DFT results

Ho-124 (Cu4HoBa2O8) / DFT-r2SCAN / ΔE_f: -1.91 eV atom⁻¹
yttrium platinum silicide YPt2Si (space group Cmcm) / DFT-r2SCAN / unscreened Drude plasma energy: 3.75 eV / minimum unscreened plasma energy over polarizations: 3.04 eV / lowest plasmon frequency: 17.10 eV / solar absorptivity of the opaque material: 51 % / visible light transmittance of a 10 nm film: 24 % / hyperbolic spectral bandwidth Δ(ħω): 0.00 eV
Gd0.5Y0.5VO3 (space group Pnma), random alloy / r2SCAN+U / atomic volume: 11.4 Å^3/atom
lanthanum silver titanium oxide LaAg3Ti4O12 (space group Im-3) / DFT-HSE06 / computed energy gap for one spin direction: 2.67 eV